DFT results

La6GaSb2 (space group P-62m); r²SCAN; volume of the unit cell: 290.2 Å³; number of formula units Z: 1
MgNiBN (space group No. 129); GGA-PBE; volume of the unit cell: 81.52 Å³; number of atoms in the cell: 8